Computed values

crystal  symmetry  method  result
tetragonal BaHfN₂  P4/nmm  r²SCAN  effective mass of conduction electrons within the a–b plane 0.22 m₀
monoclinic NbTeBr₃  P2/c  r2SCAN+rVV10  electron effective mass perpendicular to the ab plane 0.77 m₀; effective mass of electrons along the crystallographic b axis 4.0 m₀; electron effective mass along [100] 4.1 m₀
rhombohedral AlH₃  R-3c  r²SCAN  effective mass of conduction electrons within the a–b plane 0.45 m₀; m_e*[001] 0.23 m₀
monoclinic LiSr₂IO₆  C2/m  r²SCAN  effective mass of electrons along the crystallographic b axis 0.68 m₀; electron mass in a direction 7° away from the perpendicular to the b–c plane 0.77 m₀; electron m* at 7° relative to the c axis 0.79 m₀
Fe2HfF8  I-42m  r2SCAN+U  effective mass of conduction electrons within the a–b plane 4.0 m₀; m_e*[001] 11 m₀
triclinic CaH₄P₂O₈  P-1  r²SCAN  effective electron mass at 14° to the [1−10] direction 0.51 m₀; electron m* at 4° relative to the c axis 0.52 m₀; effective electron mass at 27° to the [110] direction 0.53 m₀
monoclinic Na₃Sr₂OsO₆  C2/m  r²SCAN  electron effective mass at 2° from the a axis 4.6 m₀; effective mass of electrons along the crystallographic b axis 16 m₀; electron effective mass along a direction 2° from the reciprocal axis c* 27 m₀
monoclinic LiTlFe₂Br₈  C2/m  r2SCAN+U+rVV10  electron effective mass along [100] 18 m₀; effective mass of electrons along the crystallographic b axis 26 m₀
trigonal Cs₂LaYSe₄  P-3m1  r2SCAN+rVV10  effective mass of conduction electrons within the a–b plane 0.55 m₀; m_e*[001] 0.64 m₀
triclinic Ra₂Po₃  P-1  r2SCAN+rVV10  effective electron mass at 4° to the [11−1] direction 0.064 m₀; effective electron mass at 18° to the [111] direction 0.57 m₀; conduction-band effective mass along the [1−10] axis 1.9 m₀
orthorhombic Li₃AlSb₂  Ibam  r²SCAN  effective mass of electrons along the crystallographic b axis 0.28 m₀; electron effective mass along [100] 0.41 m₀; m_e*[001] 0.48 m₀
TlBiOSe  P4/nmm  r2SCAN+rVV10  effective mass of conduction electrons within the a–b plane 0.18 m₀; m_e*[001] 0.29 m₀